DFT results

formula & space group & system & theory & remark & result \\
\hline
1T-SnSe$_{2}$ & P$\bar{3}$m1 & point defect Sb$_\text{Sn}$ & HSE06 hybrid DFT & - & transition level above valence band (+1/0) 0.82 eV; transition level below conduction band (+1/0) 0.48 eV; transition level above valence band (0/-1) 1.09 eV; transition level below conduction band (0/-1) 0.21 eV \\
Ag$_{2}$Al$_{2}$SeS$_{3}$ & C2 & point defect Vac$_\text{Se}$ & DD-RSH-CAM & - & transition level above valence band (+2/0) 1.60 eV; transition level below conduction band (+2/0) 1.97 eV; transition level above valence band (0/-1) 2.74 eV; transition level below conduction band (0/-1) 0.83 eV; transition level above valence band (-1/-2) 3.37 eV; transition level below conduction band (-1/-2) 0.20 eV \\
In3GaO6 & R-3 & Mg on In's site & HSE06 hybrid DFT & - & transition level above valence band (+2/+1) 0.56 eV; transition level below conduction band (+2/+1) 2.43 eV; transition level above valence band (+1/-1) 0.94 eV; transition level below conduction band (+1/-1) 2.06 eV \\
Rb2GeS3 & C2/m & S vacancy, site 4i at 0.39 0 0.59 & DD-RSH-CAM & further charges may be stable & transition level above valence band (+2/+1) 1.38 eV; transition level below conduction band (+2/+1) 3.40 eV; transition level above valence band (+1/0) 1.91 eV; transition level below conduction band (+1/0) 2.87 eV \\